First-principles data

Q: What does optB88-vdW give for trigonal yttrium indium aluminum nitride YInAlN3 in P3m1, No. 156?
A: The volume of the unit cell (Z = 1) is 73.18 Å³.

Q: What does DFT (PBE) give for rock-salt ZrN in Fm-3m?
A: The volume of the unit cell (8 atoms) is 97.64 Å³.

Task: estimate the DFT (PBEsol) result for hexagonal Sc-Pd-Pb compound ScPd6Pb2 in P-62m, No. 189.
Answer: volume of the unit cell 154.4 Å³ and number of formula units Z 1

Task: estimate the r2SCAN+D3(BJ) result for hexagonal Ag-Sn compound Ag5Sn in P-62m, No. 189.
Answer: volume of the unit cell 106.8 Å³ and number of atoms in the cell 6

Q: What does mBEEF give for LaIn2O4I in P4/mmm?
A: The volume of the unit cell (8 atoms) is 151.3 Å³ and the volume per atom is 18.91 Å³.

Q: What does DFT (r2SCAN) give for rhombohedral barium aluminum ruthenium oxide Ba2AlRuO6 in R-3m, No. 166?
A: The volume of the unit cell (hexagonal axes) is 747.6 Å³ and the number of formula units Z is 6.

Q: What does r2SCAN+rVV10 give for monoclinic Be2(BO3)(ClO2) in C2, No. 5?
A: The volume of the unit cell (18 atoms) is 194.9 Å³.

Q: What does PBE+D3 give for B2 ScRu in Pm-3m, No. 221?
A: The volume of the unit cell (Z = 1) is 31.84 Å³ and the volume per atom is 15.92 Å³.

Task: estimate the HSE12s result for tetragonal magnesium cobalt boride MgCo2B2 in I4/mmm, No. 139.
Answer: volume of the unit cell (10 atoms) 94.75 Å³

Q: What does DFT (PBEsol) give for HfScSi in Ima2?
A: The volume of the unit cell (Z = 4) is 224.4 Å³.

Task: estimate the DFT (PBEsol) result for La2Rh4PdAs3 in P-4m2.
Answer: volume of the unit cell (10 atoms) 180.9 Å³

Task: estimate the DFT (r2SCAN) result for rhombohedral thorium platinum silicide ThPt5Si in R-3m, No. 166.
Answer: volume of the unit cell (hexagonal axes) 735.4 Å³ and number of formula units Z 6

Task: estimate the DFT (r2SCAN) result for orthorhombic barium zirconium nitride BaZr2N3 in Immm, No. 71.
Answer: volume of the unit cell 190.0 Å³ and number of atoms in the cell 12

Task: estimate the DFT (r2SCAN) result for tetragonal terbium zirconium antimonide TbZrSb in I4/mmm, No. 139.
Answer: volume of the unit cell 305.2 Å³, number of atoms in the cell 12 and volume per atom 25.43 Å³

Q: What does DFT (r2SCAN) give for hexagonal Ti-Cu compound Ti4Cu3 in P6/mmm, No. 191?
A: The volume of the unit cell (Z = 1) is 100.9 Å³.

Q: What does DFT (r2SCAN) give for tetragonal iron zinc germanide Fe6ZnGe in P4/mmm, No. 123?
A: The volume of the unit cell is 96.17 Å³, the number of formula units Z is 1 and the volume per atom is 12.02 Å³.

Task: estimate the DFT (PBEsol) result for AuCu3-type ThSn3 in Pm-3m.
Answer: volume of the unit cell 103.0 Å³ and number of atoms in the cell 4

Task: estimate the DFT (PBE) result for trigonal cobalt palladium silicide Co2PdSi6 in P-3m1, No. 164.
Answer: volume of the unit cell (9 atoms) 124.9 Å³ and volume per atom 13.88 Å³

Q: What does DFT (r2SCAN) give for monoclinic potassium beryllium sulfide K2BeS2 in P2_1/c, No. 14?
A: The volume of the unit cell (40 atoms) is 986.0 Å³.

Q: What does r2SCAN+rVV10 give for monoclinic CsLiHfZrS5 in Cm, No. 8?
A: The volume of the unit cell is 1001 Å³, the number of formula units Z is 4 and the volume per atom is 27.80 Å³.

Task: estimate the DFT (r2SCAN) result for orthorhombic platinum boride Pt4B in Ccce, No. 68.
Answer: volume of the unit cell (20 atoms) 285.8 Å³

Task: estimate the SCAN result for hafnium tin carbide MAX phase in P6_3/mmc, No. 194.
Answer: volume of the unit cell 136.2 Å³ and number of atoms in the cell 8

Task: estimate the DFT (r2SCAN) result for cubic Au-In compound AuIn2 in Fm-3m, No. 225.
Answer: volume of the unit cell (Z = 4) 283.4 Å³

Task: estimate the r2SCAN+U result for La8CuMn7O24 in P4/mmm.
Answer: volume of the unit cell 472.8 Å³ and number of formula units Z 1

Task: estimate the DFT (PBE) result for WRuIr2O8 in Cmmm.
Answer: volume of the unit cell (Z = 2) 267.3 Å³

Q: What does r2SCAN+U give for Mn2V3O8 in R-3?
A: The volume of the unit cell (hexagonal axes, Z = 3) is 447.7 Å³.

Task: estimate the DFT (r2SCAN) result for orthorhombic Co-Ni-Ir compound Co2Ni3Ir in Cmmm, No. 65.
Answer: volume of the unit cell (Z = 2) 136.9 Å³

Task: estimate the DFT (r2SCAN) result for Bi8CoV7O32 in P1.
Answer: volume of the unit cell 637.9 Å³ and number of atoms in the cell 48

Task: estimate the r2SCAN+rVV10 result for tetragonal Cs2MnF4 (cesium tetrafluoromanganate(II)) in I4/mmm, No. 139.
Answer: volume of the unit cell (Z = 2) 268.1 Å³

Task: estimate the r2SCAN+rVV10 result for hexagonal scandium indium selenide ScInSe2 in P6_3/mmc, No. 194.
Answer: volume of the unit cell (Z = 2) 199.1 Å³

Q: What does MACE-MPA-0 (machine-learned potential) give for anti-K2NiF4-type Sr4Sb2O?
A: The volume of the unit cell (14 atoms) is 433.5 Å³.

Q: What does r2SCAN+rVV10 give for orthorhombic MgAlPSe in Pmn2_1, No. 31?
A: The volume of the unit cell (8 atoms) is 183.8 Å³ and the volume per atom is 22.98 Å³.